At the HSE06+D3 level, AlB2-type YB2 in P6/mmm shows a unit cell volume (Z = 1) of 34.89 Å³. At the DFT-r2SCAN level, Sc5Pt2Sb in I4/mcm shows a unit cell volume of 674.9 Å³ and a number of formula units Z of 4. At the r²SCAN+rVV10 level, Na2GeS3 in Cc shows a unit cell volume (Z = 4) of 541.4 Å³. According to r²SCAN+U+rVV10, TiOSCl6 in P-1 has a unit cell volume (18 atoms) of 436.5 Å³ and a volume per atom of 24.25 Å³. According to DFT-PBE, InBP2 in R3m has a unit cell volume (hexagonal axes) of 221.9 Å³ and a number of atoms in the cell of 12. At the r²SCAN+rVV10 level, AgCuPtS2 in P2 shows a unit cell volume (80 atoms) of 1393 Å³. At the PET-OMat-S (machine-learned potential) level, InGa4Al3N8 in R3m shows a unit cell volume (hexagonal axes) of 568.0 Å³, a number of formula units Z of 3 and a volume per atom of 11.83 Å³. According to PET-OMAD-S (machine-learned potential), Nb2CN in R-3m has a unit cell volume (hexagonal axes, Z = 3) of 130.0 Å³ and a volume per atom of 10.83 Å³. According to r²SCAN+rVV10, Sc2GeS in I41/amd has a unit cell volume of 307.7 Å³, a number of atoms in the cell of 16 and a volume per atom of 19.23 Å³. At the DFT-r2SCAN level, NaCaN4 in I41/amd shows a unit cell volume (Z = 4) of 307.2 Å³. According to SevenNet-l3i5 (machine-learned potential), BNbO4 in F-43m has a unit cell volume of 450.0 Å³ and a number of atoms in the cell of 24. According to r²SCANh, LaNiO2 in C2/m has a unit cell volume of 143.8 Å³ and a number of formula units Z of 2.